Calculations on titanium diselenide (space group R3m, #160) (at 0.5 GPa) with PBEsol+DMFT yield a maximum PM-phase persistent d-shell moment of 0.068 μ_B, a largest instantaneous d-electron local moment of 1.474 μ_B and a m*/m_band of 1.097.

With PBEsol+DMFT, we obtain for IrCo12Ga3 (space group P4/mmm, #123) a maximum PM-phase persistent d-shell moment of 0.750 μ_B, a largest instantaneous d-electron local moment of 1.572 μ_B and a m*/m_band of 2.134.